formula & space group & method & result \\
\hline
PbSi5Ge4C2 & Cm & PET-OMat-S (machine-learned potential) & unit-cell volume 458.3 Å³; number of atoms in the cell 24 \\
LiNaRb$_{2}$Te$_{2}$ & #115 & r2SCAN & unit cell volume 211.8 Å³; number of formula units Z 1 \\
GaInS$_{2}$ & #140 & r2SCAN & cell volume 375.3 Å³; number of formula units Z 4 \\
IrLa$_{2}$Pd & #11 & PET-MAD-S 1.6 (machine-learned potential) & cell volume V (8 atoms) 192.7 Å³; volume per atom 24.08 Å³ \\